## rhombohedral Rb3TaSeTe3 in R3m
DFT-PBEsol results
ΔE_f: -0.81 eV/atom

## orthorhombic MgIrGa in I212121
DFT-r2SCAN results
ΔE_f: -0.51 eV/atom

## galena (PbS) in Fm-3m
DFT-r2SCAN results
ΔE_f: -0.67 eV/atom
experiment: formation enthalpy -100 kJ/mol (298 K)

## rhombohedral Cs2SnTeO6 in R3
SevenNet-l3i5 (machine-learned potential) results
ΔE_f: -1.47 eV/atom